Calculated properties

Q: What does r²SCAN+U+rVV10 give for CaCu2O4 in I41/a?
A: The formation energy per atom is -1.49 eV atom⁻¹.

Q: What does DFT-r2SCAN give for Ti2FeNiSb2 in #160?
A: The powder SHG coefficient is 114 pm/V, the maximum SHG coefficient d for parallel pump and harmonic polarizations is 197 pm/V and the Miller's ratio is 0.016 pm/V.

Task: estimate the r²SCAN+U+rVV10 result for Tl2MoI4Cl2 in P-1.
Answer: zz component of the Tl electric-field-gradient tensor in its principal axis system -5.41 ×10²¹ V/m², asymmetry parameter η of the Tl EFG tensor 0.60, zz component of the Mo electric-field-gradient tensor in its principal axis system -5.53 ×10²¹ V/m², asymmetry parameter η of the Mo EFG tensor 0.18, Mo quadrupolar coupling constant CQ (absolute value) 2.94 MHz and highest zero-field quadrupole resonance frequency of the Mo nuclei 0.877 MHz

Task: estimate the DFT-r2SCAN result for NdNi2Sn2 in #129.
Answer: formation energy per atom -0.55 eV atom⁻¹

Task: estimate the DFT-r2SCAN result for MgCr2S4 in Fd-3m.
Answer: average frequency weighted by the Mg partial VDOS 265 cm-1, average frequency weighted by the Cr partial VDOS 236 cm-1 and average frequency weighted by the S partial VDOS 266 cm-1

Q: What does DFT-r2SCAN give for Ba2BiNbO6 in #12?
A: The bulk modulus is 134 GPa.

Q: What does r²SCAN+rVV10 and r²SCAN give for AgMg2GaTe4 in I-42m (remark: signs depend on the cell's orientation)?
A: The e14 is -0.11 C m⁻² and the e36 is -0.06 C m⁻².

Q: What does DFT-HSE06 give for Tm5Pt2Te2 in Cmcm?
A: The formation energy per atom is -1.30 eV atom⁻¹.

Task: estimate the r²SCAN+rVV10 result for MgAuScSiS4 in #1.
Answer: density 4.35 g/cm3, formation energy with respect to competing phases 81 meV atom⁻¹, E_coh per atom 4.64 eV atom⁻¹ and electronic density of states at the Fermi level N(EF) 0.14 per eV per atom

Task: estimate the DFT-r2SCAN result for La2PdPtAu2Al4 in #38 (remark: doubtful).
Answer: DOS near EF (about ±0.2 eV) 0.555 states/eV per atom

Q: What does DFT-r2SCAN give for BaNi2SbAs in P4/nmm?
A: The reflectance dip wavelength is 510 nm and the reflectivity at the bottom of the spectral dip is 28 %.

Task: estimate the r²SCAN+rVV10 result for CaSnSe2 in #123.
Answer: occupation n_5s per Sn atom 1.9, occupied Sn 5s band center relative to the Fermi level -6.52 eV, occupation n_5p per Sn atom 1.8, occupation n_4p per Se atom 5.0 and occupied Se 4p band center relative to the Fermi level -3.59 eV